{"compound": "HfTiNbAu", "space_group": "No. 99", "method": "DFT-r2SCAN", "DOS at EF with SOC [per eV per atom]": 0.97}
{"compound": "Y₂CuAuGe₂", "space_group": "No. 156", "method": "DFT-r2SCAN", "DOS at EF with SOC [per eV per atom]": 0.15}
{"compound": "BaPtSn₃", "space_group": "No. 107", "method": "DFT-r2SCAN", "DOS at EF with SOC [per eV per atom]": 0.32}
{"compound": "TiCrIrGa", "space_group": "No. 216", "method": "DFT-r2SCAN", "DOS at EF with SOC [per eV per atom]": 0.31}
{"compound": "Ca₃PaZr₂P₆", "space_group": "No. 12", "method": "DFT-r2SCAN", "DOS at EF with SOC [per eV per atom]": 0.31}
{"compound": "La₂InSn₂", "space_group": "No. 127", "method": "DFT-r2SCAN", "DOS at EF with SOC [per eV per atom]": 0.55}
{"compound": "MnAsTe₄", "space_group": "No. 10", "method": "r2SCAN+rVV10", "DOS at EF with SOC [per eV per atom]": 0.48}
{"compound": "MnIr₂Pt", "space_group": "No. 123", "method": "DFT-r2SCAN", "DOS at EF with SOC [per eV per atom]": 0.73, "cohesive energy per atom with spin-orbit coupling (SOC) [eV per atom]": 5.57}